Computed values

[B3LYP] B4C (Cm, monoclinic): Debye temperature = 1571 K [experimental value: B4C (rhombohedral, R-3m): Debye temperature = 1300 K]
[B3LYP] LaTi2Al20 (Fd-3m, cubic): Debye temperature = 564 K